Computed values

## Ca₂Y₂O₅ in Cmce
hybrid DFT (HSE06) results
energy of formation: -3.27 eV/atom

## Rb₆PaO₆ in R3̄
DFT (r2SCAN) results
energy of formation: -2.02 eV/atom

## Cs₄PoO₅ in I4
DFT (r2SCAN) results
energy of formation: -1.34 eV/atom

## Y₂MgS₃ in P3̄m1
DFT (r2SCAN) results
energy of formation: -2.03 eV/atom

## InPS₄ in I4̄
PBE+D3 results
energy of formation: -0.39 eV/atom

## ScIr₂Si₂ in I4/mmm
DFT (r2SCAN) results
energy of formation: -1.06 eV/atom

## FeCoSi₂ in P4/mmm
DFT (LDA) results
remark: doubtful: it includes the strain energy of another functional's geometry
energy of formation: -0.59 eV/atom

## MoPt₃Al₂ in P4/mmm
SevenNet-l3i5 (machine-learned potential) results
energy of formation: -0.74 eV/atom